rutile O2Ti / PBEsol / one-third of the trace of the high-frequency dielectric tensor: 7.960 / orientationally averaged refractive index in the long-wavelength limit: 2.821 [measured: electronic permittivity = 7.37 (rutile, weighted mean over directions), refractive index = 2.903 (rutile, at 589 nm, higher of two principal indices)]
ordered Na0.75Li0.25H (space group No. 221) / PBEsol / one-third of the trace of the high-frequency dielectric tensor: 3.411 / orientationally averaged refractive index in the long-wavelength limit: 1.847 / birefringence (n_e − n_o): 0.000
Ga5InP6 (space group No. 8), under biaxial strain of +3% in the (001) plane / PBE (remark: doubtful) / one-third of the trace of the high-frequency dielectric tensor: 11.48 / orientationally averaged refractive index in the long-wavelength limit: 3.388
tetragonal HfO2, under biaxial strain of +1% in the (001) plane / PBEsol / one-third of the trace of the high-frequency dielectric tensor: 5.143 [measured: unstrained HfO2 (phase not stated): electronic permittivity = 4 (from refractive index squared)]